Simulation summary

compound; space group; system; theory; remark; result
AuPd2; Fm-3m; -; r²SCAN; -; volume per atom 19.1 A^3/atom
SnGe3Se8; P-4; -; MVS; -; conduction-band effective mass 0.58 m₀
bismuth tetratitanate; C2/m; missing oxygen atom (v(O)), site 4i at 0.06 0 0.67; r2SCAN with HSE06 band edges; "further charges may be stable; By its imaginary polar vibration the perfect crystal would distort at 0 K, and these numbers are for the undistorted form"; "no-phonon line energy for hole trapping by the defect in charge state 0 2.66 eV; reorganisation energy λ for hole capture by a centre of charge 0 1.06 eV; average phonon energy for hole capture in charge state 0 39 meV; classical hole capture barrier (q = 0) 0.60 eV; luminescence peak if a centre of charge 0 captures a hole radiatively 1.59 eV; emission FWHM at 300 K for hole capture in charge state 0 0.60 eV"
CoNi2Ag3Pt6; Pm; -; r²SCAN; doubtful; volume per atom 14.9 A^3/atom
Tl2CrCl6; Fm-3m; -; r²SCAN; -; average spin moment per Cr atom including induced moments 2 μ_B
α-triniobium octabromide; -; -; r2SCAN+rVV10; -; "u_rms,∥c(Nb, 298 K) 0.099 Å; rms thermal displacement of Nb atoms normal to the c axis at 298 K 0.080 Å; u_rms,∥c(Br, 298 K) 0.116 Å; rms thermal displacement of Br atoms normal to the c axis at 298 K 0.100 Å"
CdZnSe2; P3m1; selenium-on-zinc antisite defect (Se(Zn)); r2SCAN+rVV10 with HSE06 band edges; further charges may be stable; "unpaired electron number in the q = +1 state 1; unpaired electron number in the q = 0 state 0.00; unpaired electron number in the q = -2 state 0.00"
SnCd3STe3; P3m1; -; MS0; -; volume per atom 33.7 A^3/atom
MnFeIrSn; Pmmm; -; LDA; -; calculated band-gap energy 0.00 eV
Gd3BiO7; P-1; -; r²SCAN; -; "modulus of rigidity 71.9 GPa; Young's modulus (Y) 185 GPa; lateral contraction ratio ν 0.29; density ρ 8.34 g/cc; incompressibility K 146 GPa; universal anisotropy index A^U 0.06"
Mg2NiO3; Immm; -; HSE; -; calculated smallest direct gap 5.33 eV
CaN; C2/m; at 300 K; r²SCAN; -; "lattice thermal conductivity (kL) 6.8 W/m-K; lattice contribution to thermal conductivity in the isotopically pure limit 6.8 W/m-K; κL at 100 nm grain size 5.1 W/m-K; phonon thermal diffusivity 3.5 mm²/s; CV 1.95 MJ/(m³ K)"